Computed values

Formula  Symmetry  Functional  Result
Si9Ge3N16  P1  DFT (LDA)  unit-cell volume 301.1 Å³; number of atoms in the cell 28; volume per atom 10.75 Å³
RhPt4SnP  No. 123  DFT (PBEsol)  cell volume (7 atoms) 107.5 Å³
Rb2SF4Cl2  I4/m  hybrid DFT (HSE06)  conventional cell volume 446.9 Å³; number of atoms in the cell 18
TiFeAs  No. 189  OFR2  cell volume 118.9 Å³; number of formula units Z 3
Pt2Pd3  C2/m  PET-OMat-S (machine-learned potential)  unit cell volume (Z = 2) 153.6 Å³
CuPt-ordered InAlP2  No. 160  GFN1-xTB (tight binding)  volume of the conventional unit cell (hexagonal axes, 12 atoms) 285.5 Å³
B2 LaMg  -  DFT (r2SCAN)  cell volume V 63.00 Å³; number of formula units Z 1
Au6InGe  No. 139  DFT (r2SCAN)  unit cell volume 295.5 Å³; number of atoms in the cell 16
Ti2NbCo4Al5  No. 6  DFT (r2SCAN)  volume of the unit cell (12 atoms) 162.2 Å³
TiSb3S8  No. 166  r2SCAN+rVV10  volume of the unit cell (hexagonal axes, Z = 3) 823.0 Å³
ScTiNiB6  No. 51  DFT (r2SCAN)  cell volume V 156.2 Å³; number of atoms in the cell 18; volume per atom 8.680 Å³
BeSO4  R32  r2SCAN+rVV10  unit cell volume (hexagonal axes) 3223 Å³; number of formula units Z 36
SrZn2F6  P-31m  DFT (r2SCAN)  unit cell volume 127.3 Å³; number of formula units Z 1
C15 TaCo2  -  mBEEF  conventional cell volume 300.7 Å³; number of formula units Z 8
Ac2RhSi3  No. 69  DFT (r2SCAN)  volume of the unit cell (Z = 8) 1128 Å³; volume per atom 23.49 Å³
Ti3GaC  No. 221  DFT (r2SCAN)  conventional cell volume (5 atoms) 71.25 Å³